Simulation summary

Formula & Space group & Theory & Valence-band separation E$_{v1}$ − E$_{v2}$ [eV] \\
\hline
RbThBS4 & P21/m & DFT (r2SCAN) & 0.17 \\
Tl$_{3}$NdSm$_{2}$S$_{6}$ & C2/m, no. 12 & r2SCAN+rVV10 & 1.07 \\
NaZnGaBr$_{4}$ & P2$_{1}$/m, no. 11 & r2SCAN+rVV10 & 0.02 \\
Mg$_{2}$NbPt$_{3}$Sb$_{3}$ & Cc, no. 9 & DFT (r2SCAN) & 0.09 \\
MgHg$_{2}$Cd$_{2}$Se$_{5}$ & I$\bar{4}$m2, no. 119 & r2SCAN+rVV10 & 0.00 \\
Rb$_{3}$InSi$_{5}$O$_{12}$(OH)$_{2}$ & Cc, no. 9 & DFT (r2SCAN) & 0.00 \\
C14H14Cl2Sn & C2/c & r2SCAN+rVV10 & 0.00 \\
Cs2Be2O3 & P21/c & DFT (r2SCAN) & 0.00 \\
Cu$_{15}$Nb$_{2}$V$_{3}$Se$_{20}$ & P$\bar{4}$2m, no. 111 & DFT (r2SCAN) & 0.00 \\
Tl$_{2}$U$_{3}$HfO$_{12}$ & R$\bar{3}$m, no. 166 & DFT (r2SCAN) & 0.05 \\
SnNb$_{2}$O$_{6}$ & R3, no. 146 & DFT (r2SCAN) & 0.14 \\
HfZrRh$_{2}$Sb$_{2}$ & R3m, no. 160 & DFT (r2SCAN) & 0.00 \\
Cs$_{3}$YSc$_{2}$Se$_{6}$ & C2/m, no. 12 & r2SCAN+rVV10 & 0.00 \\
Bi3SbO7 & C2221 & DFT (r2SCAN) & 0.00 \\
Cs4CuAgAs2 & C2/m & r2SCAN+rVV10 & 0.45 \\
CaZnAs & C2/m, no. 12 & DFT (r2SCAN) & 1.90 \\
Ca$_{11}$(CN$_{2}$)$_{2}$N$_{6}$ & P4$_{2}$/mnm, no. 136 & DFT (r2SCAN) & 0.00 \\
AgInSeS & Cc, no. 9 & r2SCAN+rVV10 & 0.08 \\
NdOI & P4/nmm, no. 129 & r2SCAN+rVV10 & 0.00 \\
MgCdTe$_{2}$ & Cm, no. 8 & r2SCAN+rVV10 & 0.00 \\
Ga$_{2}$TeS$_{2}$ & I4$_{1}$md, no. 109 & r2SCAN+rVV10 & 0.00 \\
CsLiBaP$_{2}$O$_{7}$ & P2$_{1}$/c, no. 14 & DFT (r2SCAN) & 0.00 \\
C$_{49}$H$_{26}$ & P1, no. 1 & r2SCAN+rVV10 & 0.10 \\
Cs3YAc2O6 & C2/m & DFT (r2SCAN) & 0.00 \\